DFT results

DFT-HSE06 run on C13H8Br3NO (#2) finished: calculated energy band gap = 2.88 eV
DFT-HSE06 run on Rb2Tl2GeO4 (#11) finished: calculated energy band gap = 2.44 eV
DFT-HSE06 run on ordered CoPSe0.25S0.75 (#146) finished: calculated energy band gap = 1.96 eV
DFT-HSE06 run on Y5NS5 (#12) finished: calculated energy band gap = 0.00 eV
DFT-HSE06 run on Rb3NbPoSe3 (#160) finished: calculated energy band gap = 2.44 eV
DFT-r2SCAN run on Ba4Ag5Au2 (P2/m) finished: calculated energy band gap = 0.00 eV
DFT-r2SCAN run on BaHBrCl (#6), pressure: 1 GPa finished: calculated energy band gap = 5.67 eV
DFT-HSE06 run on RbSbSeO6 (#149) finished: calculated energy band gap = 4.37 eV
MS2 run on ordered CdBe2Se2.5S0.5 (#1) finished: calculated energy band gap = 2.92 eV
HISS run on yttrium oxide iodide (#129), using the PuOI cell parameters finished: calculated energy band gap = 4.80 eV
DFT-HSE06 run on HfSn4O10 (#65) finished: calculated energy band gap = 3.08 eV
r²SCAN+rVV10 run on K2Tl3NpS6 (#12) finished: calculated energy band gap = 0.72 eV
GW (G0W0@PBEsol) run on SrPdH4 (#71), strained +4.5% in shear between [001] and [100] finished: calculated energy band gap = 2.77 eV
DFT-r2SCAN run on CoPt2Al4 (R-3m) finished: calculated energy band gap = 0.00 eV
DFT-HSE06 run on Sr2MgZn2Sn2(PO4)4 (#1) finished: calculated energy band gap = 2.58 eV
DFT-r2SCAN run on Ti5Co4Ag (#123) finished: calculated energy band gap = 0.00 eV
DFT-HSE06 run on BaNi2As2 (#164) finished: calculated energy band gap = 0.00 eV; vs measured: BaNi2As2 (phase not stated): band gap = 0 eV (a metal, no gap)
DFT-HSE06 run on Ba2MgIn3 (#8), pressure: 1.5 GPa finished: calculated energy band gap = 0.00 eV
M05 run on BaGaSb (#156) finished: calculated energy band gap = 0.98 eV
DFT-HSE06 run on RbLiMnSe2 (I-4m2) finished: calculated energy band gap = 3.14 eV
r²SCAN+rVV10 run on TaS4At (#2) finished: calculated energy band gap = 0.00 eV
HSE03 run on NiPt3Si8 (#221), under biaxial strain of +2.4% in the (110) plane finished: calculated energy band gap = 0.00 eV
GW (G0W0@r²SCAN) run on LiNbPtZn (F-43m) finished: calculated energy band gap = 0.77 eV
DFT-r2SCAN run on Hf2Pd (#139) finished: calculated energy band gap = 0.00 eV
DFT-HSE06 run on Mg2GaGe (#5) finished: calculated energy band gap = 0.00 eV
DFT-r2SCAN run on ordered ZnTe0.5S0.5 (#8) finished: calculated energy band gap = 1.62 eV; vs measured: ZnTe0.5S0.5 (alloy): band gap = 2.36 eV
DFT-r2SCAN run on BaSn2Te3 (#164), using the SrSn2Te3 cell parameters finished: calculated energy band gap = 0.88 eV
DFT-r2SCAN run on Ba2Au4Ge3Sb (#115) finished: calculated energy band gap = 0.00 eV
DFT-HSE06 run on Y7Ir16O45(BO3) (#157) finished: calculated energy band gap = 0.26 eV
DFT-r2SCAN run on RhNiCu3Al5 (#99) finished: calculated energy band gap = 0.00 eV
DFT-HSE06 run on ordered La3IrTe1.5Se0.5 (#12) finished: calculated energy band gap = 0.00 eV
DFT-PBEsol run on Rb3YCl6 (#148), using the Rb3YBr6 cell parameters finished: calculated energy band gap = 4.89 eV